DFT results

| Compound | Symmetry | Method | Number of electrons in occupied 5p states per Ba atom | DOS-weighted average of E − EF over occupied Ba 5p states [eV] | Number of electrons in occupied 4d states per Ag atom | DOS-weighted average of E − EF over occupied Ag 4d states [eV] | Number of electrons in occupied 5s states per Sn atom | DOS-weighted average of E − EF over occupied Sn 5s states [eV] |
|---|---|---|---|---|---|---|---|---|
| Ba2MgAg4Sn3 | P-4m2 | r²SCAN | 6.0 | -13.70 | 9.8 | -5.04 | 1.7 | -7.26 |